DFT results

- CsGeF3 (R3c): PBEsol lowest q = 0 optical phonon frequency ν_opt (minus sign if imaginary) 46.33 cm⁻¹, mean electronic dielectric constant ε∞ 2.546, static refractive index n(0) averaged over directions 1.596, optical anisotropy Δn (ne − no) 0.010
- La2Zn (P4/mmm): PBEsol lowest q = 0 optical phonon frequency ν_opt (minus sign if imaginary) 46.30 cm⁻¹
- In4GaAs5 (I-4), on the lattice of In4GaP5: PET-MAD-S 1.6 (machine-learned potential) lowest q = 0 optical phonon frequency ν_opt (minus sign if imaginary) 58.46 cm⁻¹
- Al2GaP2As (P3m1), at 2 GPa: r2SCAN lowest q = 0 optical phonon frequency ν_opt (minus sign if imaginary) 72.27 cm⁻¹, directionally averaged lattice thermal conductivity κL at room temperature 50.26 W/m·K, basal-plane (⊥ c) lattice thermal conductivity at room temperature 56.15 W/m·K, c-axis lattice thermal conductivity at room temperature 38.49 W/m·K, average κL at room temperature (isotopically pure) 51.11 W/m·K
- WN2 (Fd-3m), +1.2% biaxial strain in the (001) plane: PBEsol lowest q = 0 optical phonon frequency ν_opt (minus sign if imaginary) 93.09 cm⁻¹, directionally averaged lattice thermal conductivity κL at room temperature 4.999 W/m·K, basal-plane (⊥ c) lattice thermal conductivity at room temperature 5.155 W/m·K, c-axis lattice thermal conductivity at room temperature 4.686 W/m·K, average κL at room temperature (isotopically pure) 5.006 W/m·K
- Cs2SrF4 (I4/mmm), +0.5% biaxial strain in the (001) plane: r2SCAN lowest q = 0 optical phonon frequency ν_opt (minus sign if imaginary) 29.13 cm⁻¹, mean electronic dielectric constant ε∞ 2.152, static refractive index n(0) averaged over directions 1.467, optical anisotropy Δn (ne − no) 0.015
- AuPd3Fe2 (P4/mmm): EAM (force field) lowest q = 0 optical phonon frequency ν_opt (minus sign if imaginary) 65.65 cm⁻¹
- 27R-SiC (R3m), (0001) in-plane biaxial strain of -1.6%: PBEsol lowest q = 0 optical phonon frequency ν_opt (minus sign if imaginary) 98.02 cm⁻¹, mean electronic dielectric constant ε∞ 7.136, static refractive index n(0) averaged over directions 2.671, optical anisotropy Δn (ne − no) 0.080 [expt.: unstrained SiC (3C, F-43m): electronic permittivity = 6.52; unstrained SiC (wurtzite, P63mc): refractive index = 2.648 (at 589.5 nm); unstrained SiC (α (4H or 6H)): size of the birefringence = 0.043 (single crystal, at 589 nm)]
- SrBa2Br6 (P-62m): PBEsol lowest q = 0 optical phonon frequency ν_opt (minus sign if imaginary) 50.74 cm⁻¹, mean electronic dielectric constant ε∞ 3.934, static refractive index n(0) averaged over directions 1.984, optical anisotropy Δn (ne − no) -0.041
- NaLiTa2S4 (P-3m1), -1.5% biaxial strain in the (0001) plane, other dimensions held: LDA+SOC lowest q = 0 optical phonon frequency ν_opt (minus sign if imaginary) 50.03 cm⁻¹
- Rb4HClBr2 (P2/m), -3% uniaxial strain along [001]: r2SCAN lowest q = 0 optical phonon frequency ν_opt (minus sign if imaginary) 33.08 cm⁻¹
- BiAuAs (P3m1): PBEsol lowest q = 0 optical phonon frequency ν_opt (minus sign if imaginary) 63.19 cm⁻¹
- GaSbAs2 (R-3m): HSE06 lowest q = 0 optical phonon frequency ν_opt (minus sign if imaginary) -32.53 cm⁻¹
- GeSi5 (P-3m1): GFN1-xTB (tight binding) lowest q = 0 optical phonon frequency ν_opt (minus sign if imaginary) 49.05 cm⁻¹
- Cu3NaSSe (P3m1): HSE06 lowest q = 0 optical phonon frequency ν_opt (minus sign if imaginary) 47.04 cm⁻¹
- Ru2MnHf (P4/mmm), cell parameters taken from NbMnRu2: r2SCAN lowest q = 0 optical phonon frequency ν_opt (minus sign if imaginary) 131.9 cm⁻¹